compound  space group  theory  result  expt.
orthorhombic silica  C222  r²SCAN shifted to the HSE06 gap  refractive index in the long-wavelength limit 1.40; ε∞ 1.95; RI at 589 nm 1.40; Δn (long-wavelength limit) 0.001; optical anisotropy Δn (589 nm) 0.001; Vd 88  SiO2 (amorphous): electronic permittivity = 2.25; SiO2 (amorphous, fused quartz): refractive index = 1.46 (visible); SiO2 (quartz (amethyst), P3121): size of the birefringence = 0.009 (single crystal)
monoclinic SrHAsO4  P2/c  r²SCAN shifted to the HSE06 gap  refractive index in the long-wavelength limit 1.71; ε∞ 2.92; RI at 589 nm 1.73; Δn (long-wavelength limit) 0.086; optical anisotropy Δn (589 nm) 0.089; Vd 59  SrHAsO4 (phase not stated): refractive index = 1.67 (at 589 nm, greatest principal value)
SrAlF5  P21/c  r²SCAN shifted to the HSE06 gap  refractive index in the long-wavelength limit 1.42; ε∞ 2.03; RI at 589 nm 1.43; Δn (long-wavelength limit) 0.012; optical anisotropy Δn (589 nm) 0.012; Vd 130  -
Sr2Al3O6F  P-1  r²SCAN shifted to the HSE06 gap  refractive index in the long-wavelength limit 1.61; ε∞ 2.60; RI at 589 nm 1.63; Δn (long-wavelength limit) 0.007; optical anisotropy Δn (589 nm) 0.007; Vd 65  -
rhombohedral thallium(III) bromide  R-3  r²SCAN+rVV10 shifted to the HSE06 gap  refractive index in the long-wavelength limit 2.25; ε∞ 5.06; RI at 589 nm 2.47; Δn (long-wavelength limit) 0.004; optical anisotropy Δn (589 nm) 0.037; direct optical absorption onset E_onset at 1 μm⁻¹ 2.56 eV  -
triclinic Co2F5  P-1  r²SCAN+U shifted to the HSE06 gap  refractive index in the long-wavelength limit 1.71; ε∞ 2.92; RI at 589 nm 1.79; Δn (long-wavelength limit) 0.096; optical anisotropy Δn (589 nm) 0.124; direct optical absorption onset E_onset at 1 μm⁻¹ 3.01 eV  -
orthorhombic Ag2SrSiS4  I222  r²SCAN shifted to the HSE06 gap  refractive index in the long-wavelength limit 2.38; ε∞ 5.65; RI at 589 nm 2.51; Δn (long-wavelength limit) 0.153; optical anisotropy Δn (589 nm) 0.179; direct optical absorption onset E_onset at 1 μm⁻¹ 3.01 eV  -
monoclinic GaSbI  C2/m  r²SCAN+rVV10 shifted to the HSE06 gap  refractive index in the long-wavelength limit 2.88; ε∞ 8.32; RI at 589 nm 3.52; Δn (long-wavelength limit) 0.416; optical anisotropy Δn (589 nm) 1.317; direct optical absorption onset E_onset at 1 μm⁻¹ 1.47 eV  -
orthorhombic Pb2B5O9I  Pnn2  r²SCAN shifted to the HSE06 gap + spin-orbit coupling  refractive index in the long-wavelength limit 2.08; ε∞ 4.33; RI at 589 nm 2.19; Δn (long-wavelength limit) 0.213; optical anisotropy Δn (589 nm) 0.306; Vd 12  -
monoclinic NaKCsH3  P21/m  r²SCAN shifted to the HSE06 gap  refractive index in the long-wavelength limit 1.67; ε∞ 2.80; RI at 589 nm 1.72; Δn (long-wavelength limit) 0.009; optical anisotropy Δn (589 nm) 0.010; Vd 18  -
C16H24N2NiO14S2  P-1  r²SCAN+rVV10 shifted to the HSE06 gap  refractive index in the long-wavelength limit 1.89; ε∞ 3.56; RI at 589 nm 2.15; Δn (long-wavelength limit) 0.703; optical anisotropy Δn (589 nm) 1.250; direct optical absorption onset E_onset at 1 μm⁻¹ 2.43 eV  -
orthorhombic Ba3P4  Fdd2  r²SCAN+rVV10 shifted to the HSE06 gap  refractive index in the long-wavelength limit 2.95; ε∞ 8.69; RI at 589 nm 3.35; Δn (long-wavelength limit) 0.381; optical anisotropy Δn (589 nm) 0.937; direct optical absorption onset E_onset at 1 μm⁻¹ 1.45 eV  -
AgHg2AlSe4  I-42m  r²SCAN+rVV10 shifted to the HSE06 gap  refractive index in the long-wavelength limit 2.83; ε∞ 8.00; RI at 589 nm 3.01; Δn (long-wavelength limit) 0.006; optical anisotropy Δn (589 nm) 0.012; direct optical absorption onset E_onset at 1 μm⁻¹ 1.06 eV  -
triclinic AlRbBr6  P1  r²SCAN+rVV10 shifted to the HSE06 gap  refractive index in the long-wavelength limit 1.91; ε∞ 3.64; RI at 589 nm 2.03; Δn (long-wavelength limit) 0.606; optical anisotropy Δn (589 nm) 0.843; direct optical absorption onset E_onset at 1 μm⁻¹ 3.35 eV  -
monoclinic C19H16BrP  P21  r²SCAN+rVV10 shifted to the HSE06 gap  refractive index in the long-wavelength limit 1.92; ε∞ 3.68; RI at 589 nm 2.00; Δn (long-wavelength limit) 0.184; optical anisotropy Δn (589 nm) 0.220; Vd 13  -
triclinic Li4B9S9  P-1  r²SCAN shifted to the HSE06 gap  refractive index in the long-wavelength limit 2.03; ε∞ 4.13; RI at 589 nm 2.10; Δn (long-wavelength limit) 0.081; optical anisotropy Δn (589 nm) 0.094; Vd 22  -
orthorhombic RaPoI  Immm  r²SCAN+rVV10 shifted to the HSE06 gap  refractive index in the long-wavelength limit 2.30; ε∞ 5.27; RI at 589 nm 2.54; Δn (long-wavelength limit) 0.435; optical anisotropy Δn (589 nm) 0.796; direct optical absorption onset E_onset at 1 μm⁻¹ 2.77 eV  -
triclinic V2OF5  P1  r²SCAN+U shifted to the HSE06 gap  refractive index in the long-wavelength limit 1.82; ε∞ 3.33; RI at 589 nm 1.94; Δn (long-wavelength limit) 0.352; optical anisotropy Δn (589 nm) 0.473; Vd 7.4  -
Sr3Lu2O5Br2  I4/mmm  r²SCAN shifted to the HSE06 gap  refractive index in the long-wavelength limit 1.88; ε∞ 3.53; RI at 589 nm 1.91; Δn (long-wavelength limit) 0.013; optical anisotropy Δn (589 nm) 0.014; Vd 41  -
tetragonal Lu2Ba3O5Te  P4/mmm  r²SCAN shifted to the HSE06 gap  refractive index in the long-wavelength limit 2.15; ε∞ 4.64; RI at 589 nm 2.24; Δn (long-wavelength limit) 0.053; optical anisotropy Δn (589 nm) 0.062; Vd 19  -
cubic lead diselenide  Pa-3  r²SCAN+rVV10 shifted to the HSE06 gap  refractive index in the long-wavelength limit 3.23; ε∞ 10.5; RI at 589 nm 3.18; direct optical absorption onset E_onset at 1 μm⁻¹ 1.22 eV; calculated optical absorption onset relative to Eg 0.30 eV; direct optical absorption onset E_onset at 10 μm⁻¹ 1.55 eV  -
hexagonal Cu6GeWSe8  P63mc  r²SCAN shifted to the HSE06 gap  refractive index in the long-wavelength limit 2.91; ε∞ 8.46; RI at 589 nm 3.37; Δn (long-wavelength limit) 0.004; optical anisotropy Δn (589 nm) 0.018; direct optical absorption onset E_onset at 1 μm⁻¹ 1.40 eV  -
tetragonal BiBa4Te2Cl  I4/mmm  r²SCAN+rVV10 shifted to the HSE06 gap  refractive index in the long-wavelength limit 2.56; ε∞ 6.54; RI at 589 nm 2.74; Δn (long-wavelength limit) 0.103; optical anisotropy Δn (589 nm) 0.188; direct optical absorption onset E_onset at 1 μm⁻¹ 1.05 eV  -
rhombohedral NbSeI  R3m  r²SCAN+rVV10 shifted to the HSE06 gap  refractive index in the long-wavelength limit 3.09; ε∞ 9.54; RI at 589 nm 2.96; Δn (long-wavelength limit) 0.105; optical anisotropy Δn (589 nm) 0.104; direct optical absorption onset E_onset at 1 μm⁻¹ 1.34 eV  -